DFT results

Crystal, Symmetry, System, Theory, Remark, Result
K3Pr2TmTe6, C2/m, -, r2SCAN+rVV10, -, E(VB) − E(VB−1) 0.00 eV
Ni2Pt6Al, P4_2/mnm, -, DFT-r2SCAN, -, Fermi-level density of states 0.64 per eV per atom
IrGa2, P-62m, -, DFT-HSE06, -, calculated energy band gap 0.00 eV
Cu3SiS4, I-42m, -, "r2SCAN, from the optical spectrum", -, free-carrier plasma frequency ωp 2.58 eV
CaY2SnC, P4/mmm, -, DFT-r2SCAN, -, formation energy -0.69 eV per atom
Sr3PbO4, I-43m, "start: r²SCAN, carriers: holes", "G0W0 from r2SCAN, with spin-orbit coupling where it matters, at 300 K", -, valence-band density of states mass from G₀W₀ 0.27 m_e
wurtzite AlN, -, "substitutional P impurity at the N site (PN), at the chemical potential limit most favorable to the defect", r2SCAN with HSE06 band edges, -, midgap formation energy 2.77 eV
FeCo7, Fm-3m, -, DFT-r2SCAN, -, logarithmic volume derivative of the magnetic moment 0.46; incompressibility K 203 GPa
orthorhombic antiperovskite Ca3GeO, Pnma, hole transport, r2SCAN+SOC, "The undoped crystal's own electrons and holes change the coefficient by 10 μV/K or more up to 10¹⁸ per cm³ at 600 K and up to 10¹⁹ at 900 K, and the second set's often at heavier doping and lower temperature too. Those values hang on the gap, and on giving electrons and holes the same relaxation time. r2SCAN usually makes a gap too narrow. HSE06 gives these bands a gap of 0.65 eV", (S²σ/τ)_max at T = 600 K subject to abs(S) ≥ 100 μV/K 19 ×10¹⁰ W/(m K² s)
Zr2Ga, I4/mcm, -, DFT-r2SCAN, -, S11 + S12 at 0 K 5.98 1/TPa; s13(0 K) -2.76 1/TPa; s33(0 K) 8.18 1/TPa
CaInSn2, P4/mmm, -, DFT-r2SCAN, -, magnitude of e²qQ/h at the In site 79.1 MHz; highest pure quadrupole resonance frequency of indium 13.2 MHz; electric field gradient Vzz at Sn 14.9 ×10²¹ V/m²; ηQ(Sn) 0.40
MnPd2F8, C2/c, -, r2SCAN+U, -, me* 3.10 m_e
C11H10N2O2, Cc, -, r2SCAN+rVV10, -, effective mass of electrons along the crystallographic c axis 3.2 m_e; effective mass of electrons normal to the (100) plane 23 m_e
NaLiRu2O6, C2, -, N12, -, formation energy -1.12 eV per atom
In2Se3, Cc, "Se on In's site, site 4a at 0.03 0.26 0.5", r2SCAN+rVV10 with HSE06 band edges, further charges may be stable, (+3/+1) CTL above the VBM 0.08 eV; (+3/+1) CTL below the CBM 1.40 eV; (0/−1) CTL above the VBM 0.67 eV; (0/−1) CTL below the CBM 0.81 eV
(110)-oriented MgYAuAg surface, F-43m, d_slab = 7.3 Å, DFT-HSE06, -, calculated energy band gap 0.00 eV
NaMg(CO3)2, R-3, -, DFT-r2SCAN, -, mean atomic volume 10.8 Å^3/atom
C6H8CuN10O2, P21/c, -, r2SCAN+rVV10, -, hole eff. mass (in-plane) 4.0 m_e; mh* (DOS) 5.0 m_e; VB effective density of states at room temperature 2.8e+20 per cm³; energy separation to the next valence band of the same spin 0.04 eV; energy spacing ΔE between the α- and β-spin valence-band tops 0.20 eV
AgSn2Te4, R-3m, -, r2SCAN+rVV10, -, N_4d(EF) of Ag in states/(eV·Ag atom) 0.086; N_5s(EF) of Sn in states/(eV·Sn atom) 0.20; N_5p(EF) of Sn in states/(eV·Sn atom) 0.062; N_5s(EF) of Te in states/(eV·Te atom) 0.010; N_5p(EF) of Te in states/(eV·Te atom) 0.35
Ti2WCo3Al2Ge, Pm, -, DFT-r2SCAN, -, mean atomic volume 13.5 Å^3/atom
LaMnCoSi2, I-4m2, -, DFT-r2SCAN, "metallic, and in good metals electrons carry most of the heat", Pugh's ratio B/G 1.24; compressional wave velocity 5.84 km s⁻¹; transverse sound velocity 3.64 km s⁻¹; vm 4.01 km s⁻¹; θD 463 K; lower limit of lattice thermal conductivity 1.1 W m⁻¹ K⁻¹
YScO3, P63cm, "O vacancy, site 6c at 0.36 0 0.44, in the growth that favours it most", r2SCAN with HSE06 band edges, further charges may be stable, defect formation energy of the +2 charge state for EF at the valence band edge -7.02 eV; defect formation energy of the +1 charge state for EF at the valence band edge -3.68 eV; defect formation energy of the 0 charge state for EF at the valence band edge 0.63 eV
Y2OSeF2, R-3m, -, DFT-r2SCAN, -, lowest optical phonon frequency at Γ (imaginary shown as negative) 70.20 cm^-1
(11-20)-oriented YPd2Si surface, P6_3/mmc, d_slab = 10.6 Å, BLYP, doubtful: it includes the strain energy of another functional's geometry, γ_surf 0.99 J/m^2